DFT results

DySbZr (space group I4/mmm, tetragonal); r2SCAN; volume of the conventional unit cell: 302.8 Å³; number of atoms in the cell: 12
AsFeNi5 (space group P4/mmm, tetragonal); r2SCAN; volume of the unit cell (Z = 1): 83.09 Å³
AuBeSb (space group P63mc); PET-MAD-S 1.6 (machine-learned potential); unit cell volume (6 atoms): 122.7 Å³
Hf3N7Ta4 (space group C2/m, monoclinic); SOGGA; cell volume V (28 atoms): 302.2 Å³; volume per atom: 10.79 Å³
AsCd3P (space group P-6m2, hexagonal); optB88-vdW; volume of the unit cell (Z = 1): 134.0 Å³
IrSi2Ti (space group Pmc2_1, orthorhombic); PBE; volume of the unit cell: 114.8 Å³; number of formula units Z: 2
Y2GeTiO6 (space group R32); PBEsol; unit cell volume (hexagonal axes): 418.2 Å³; number of atoms in the cell: 30
MnCoP (space group P-62m); PBEsol; cell volume V (9 atoms): 97.65 Å³